First-principles data

When HgPdF6 [R-3m, no. 166] is calculated with DFT (LDA), the unit cell volume (hexagonal axes, Z = 3) is 276.0 Å³ and the volume per atom is 11.50 Å³.
When Cr3TiV2O12 [P1] is calculated with r2SCAN+U, the unit cell volume (18 atoms) is 179.8 Å³.